DFT results

crystal; symmetry; theory; result
InGa2N3; Cm; GFN1-xTB (tight binding); cell volume (Z = 4) 341.9 Å³
HfPdCuSi2; I-4m2; vdW-DF-cx; "cell volume (Z = 2) 148.6 Å³; volume per atom 14.86 Å³"
Gd3Ag2Al7; R-3m; r2SCAN meta-GGA; cell volume (hexagonal axes, 36 atoms) 705.2 Å³
NbO2I; Pnma; r2SCAN meta-GGA; "cell volume 349.9 Å³; number of formula units Z 4"
Y2Zr7O2N8; R-3m; r2SCAN meta-GGA; "cell volume (hexagonal axes) 725.6 Å³; number of atoms in the cell 57; volume per atom 12.73 Å³"
Pb3Zn4Te7; Cm; r2SCAN meta-GGA; cell volume (Z = 2) 984.1 Å³
YScC; P2/m; r2SCAN meta-GGA; "cell volume 122.8 Å³; number of formula units Z 2"
AlSiS4; C2/m; r2SCAN meta-GGA; "cell volume 534.2 Å³; number of formula units Z 4"
Ag2BeGeTe4; I-42m; HSE06 hybrid DFT; "cell volume 461.3 Å³; number of atoms in the cell 16"
MgHg4Se4Te; I-4m2; HISS; "cell volume 587.2 Å³; number of formula units Z 2"
La2CuSi; Amm2; HSE06 hybrid DFT; "cell volume 207.7 Å³; number of formula units Z 2; volume per atom 25.96 Å³"
RuNiSi4; R-3m; DFT (PBE); "cell volume (hexagonal axes, 18 atoms) 258.2 Å³; volume per atom 14.34 Å³"
alpha-quartz silicon dioxide; -; non-SCC DFTB (tight binding); cell volume (9 atoms) 110.6 Å³
δ-Sb2Te; -; r2SCAN+rVV10; "cell volume (Z = 3) 286.2 Å³; volume per atom 31.80 Å³"
Zr3O4Te2; I4/mmm; r2SCAN meta-GGA; cell volume (Z = 2) 313.0 Å³
Hg4ZnS4Se; R3m; r2SCAN+rVV10; "cell volume (hexagonal axes) 748.0 Å³; number of formula units Z 3"